Co4Pt3 [I4/mmm], (100) surface, 5.3 Å film by r2SCAN (remark: doubtful: the cells may differ in a second way, such as a distortion that only some of them made, so their differences needn't come from the stated change) => distance between the film's outermost nuclei 4.360 Å